Calculated properties

cubic CuPdP (F-43m) by HSE06 => unit cell volume (12 atoms) 174.8 Å³, volume per atom 14.57 Å³
tetragonal CeIrCoSi2 (I-4m2) by r2SCAN => cell volume V 159.7 Å³, number of atoms in the cell 10, volume per atom 15.97 Å³
triclinic MgTa4VO12 (P1) by r2SCAN+U => cell volume V (18 atoms) 217.1 Å³
InVCSn (P3m1) by PBEsol => volume of the conventional unit cell (Z = 1) 77.72 Å³
cubic Pd4Mg3In5 (P-43m) by LDA => volume of the conventional unit cell (Z = 1) 243.7 Å³
orthorhombic CrTi2N3 (Immm) by PBEsol => volume of the unit cell 107.9 Å³, number of atoms in the cell 12, volume per atom 8.990 Å³
Fr3RbCu3Ag (Fmmm) by PBEsol => unit cell volume (Z = 8) 2369 Å³, volume per atom 37.01 Å³
orthorhombic PtTeSe (Pmn21) by r2SCAN+SOC => unit cell volume 141.0 Å³, number of formula units Z 2
tetragonal NbGa3 (I4/mmm) by HSE06 => volume of the unit cell (8 atoms) 125.6 Å³
monoclinic IrPdNi2Si4 (Pm) by PBEsol => volume of the conventional unit cell 104.7 Å³, number of atoms in the cell 8
monoclinic Sr2BiSbO2Te3 (Cm) by SevenNet-l3i5 (machine-learned potential) => conventional cell volume 516.1 Å³, number of atoms in the cell 18
orthorhombic Sr3Nb4O12 (Cmmm) by r2SCAN => conventional cell volume (Z = 2) 510.7 Å³, volume per atom 13.44 Å³
HfGe (Cmcm) by r2SCAN => cell volume V (Z = 4) 144.9 Å³
tetragonal Sn2SrCaHf4O12 (I4/mmm) by MACE-MPA-0 (machine-learned potential) => unit cell volume 572.7 Å³, number of formula units Z 2
2-MnP4 (P-1) by r2SCAN => unit cell volume 145.0 Å³, number of atoms in the cell 10
defect chalcopyrite cadmium indium selenide by r2SCAN+rVV10 => unit cell volume (Z = 2) 399.8 Å³, volume per atom 28.56 Å³
AlTi4N3 MAX phase by revPBE => volume of the unit cell (Z = 2) 184.6 Å³, volume per atom 11.54 Å³
tetragonal HfNb2VC4 (I4/mmm) by PBEsol => unit-cell volume (16 atoms) 172.8 Å³, volume per atom 10.80 Å³
monoclinic Al2B4As3PSb2 (Cm) by r2SCAN => volume of the conventional unit cell 429.6 Å³, number of formula units Z 2
cubic BaPtSi (P213) by r2SCAN => volume of the unit cell 297.7 Å³, number of formula units Z 4
KBa2InBr6 (R3) by B1WC => cell volume (hexagonal axes, Z = 3) 1238 Å³
orthorhombic Na2ZnSi2O6 (Fdd2) by r2SCAN => unit-cell volume 1124 Å³, number of atoms in the cell 88, volume per atom 12.77 Å³
tetragonal FeRhAl2 (P4/mmm) by MACE-MPA-0 (machine-learned potential) => unit cell volume 50.25 Å³, number of atoms in the cell 4
ZrHfO4 (Pmmn) by LDA => unit cell volume 128.0 Å³, number of formula units Z 2
Ni2Se3 (R-3c) by r2SCAN => conventional cell volume (hexagonal axes) 518.9 Å³, number of atoms in the cell 30
rhombohedral Pd8Ga6SnGe (R3) by MACE-MPA-0 (machine-learned potential) => unit-cell volume (hexagonal axes) 752.4 Å³, number of formula units Z 3, volume per atom 15.68 Å³
tetragonal La4N3 (I4/mmm) by r2SCAN => volume of the unit cell (Z = 2) 295.4 Å³, volume per atom 21.10 Å³
LaMnSb2 (P4/nmm) by PBEsol => conventional cell volume (8 atoms) 197.6 Å³
trigonal Pt4Au3Ag2Sn3 (P-3m1) by MACE-MPA-0 (machine-learned potential) => unit cell volume (Z = 1) 221.5 Å³, volume per atom 18.46 Å³
orthorhombic Rb3Ti2Br9 (Cmc21) by r2SCAN+U+rVV10 => volume of the conventional unit cell 1769 Å³, number of formula units Z 4, volume per atom 31.59 Å³
tetragonal AuZn2Al (I-4m2) by PET-OMat-S (machine-learned potential) => cell volume (8 atoms) 126.5 Å³, volume per atom 15.81 Å³
monoclinic BaNbSbO6 (Cm) by LDA => volume of the unit cell 275.9 Å³, number of formula units Z 2, volume per atom 15.33 Å³